First-principles data

Formula & Symmetry & Theory & Formation enthalpy [eV per atom] & expt. \\
\hline
chalcopyrite ZnGeP2 & I-42d & r2SCAN+rVV10 & -0.28 & formation enthalpy = -96.7 kJ/mol \\